First-principles data

Task: estimate the r2SCAN result for ZnTe–CdTe alloy (10% CdTe) doped with P to 10^20 cm⁻³, grown at 1000 °C, anion share 0 and a hydrogen partial pressure of 10^0 bar, with a post-growth anneal at 400 °C.
Answer: log10 of the hole concentration in cm⁻³ 20.00, acceptor ionization energy E_A 0.0452 eV, log10 of the compensating charge concentration in cm⁻³ 16.97 and supersaturation expressed as a chemical potential difference -0.179 eV

Q: What does r2SCAN+rVV10 give for KTl4S2I [I4/mcm]?
A: The E_f is -0.70 eV per atom.

Q: What does DFT (PBE) give for WZrCs2N4 [I-4, no. 82]?
A: The calculated density is 5.62 g cm⁻³, the energy relative to competing phases is -32 meV atom⁻¹ and the cohesive energy E_c is 5.45 eV per atom.

Q: What does PBE+D3(BJ) give for a 2D form of MoSTe [R3m, no. 160] (layer count 3)?
A: The cleavage energy E_cl is 0.85 J m⁻².